Computed values

HSEsol, of the electrons alone, at long wavelengths predicts that tetragonal Sr2OTe in P4/nmm has a n_max − n_min of 0.086 and a refraction index of 2.174.
r²SCAN, of the electrons alone, at long wavelengths gives hexagonal lithium peroxide (Li2O2) in P-6m2 a n_max − n_min of 0.301 and a refraction index of 1.658.
In the lab, MgO (Fm-3m) shows a refractive index of 1.74 (periclase, visible light). r²SCAN, of the electrons alone, at long wavelengths gives MgO in Fm-3m a n_max − n_min of 0.000 and a refraction index of 1.731.
HSEsol, of the electrons alone, at long wavelengths predicts that rhombohedral RbMg3AuTe4 in R-3m has a n_max − n_min of 0.263 and a refraction index of 2.245.